Compound; Symmetry; Functional; Result
MgLaPt₂Zn₂; P3̄m1; r2SCAN; "unit cell volume 115.4 Å³; number of atoms in the cell 6; volume per atom 19.24 Å³"
YbSbI₆; C2; r2SCAN+rVV10; unit cell volume (Z = 2) 659.7 Å³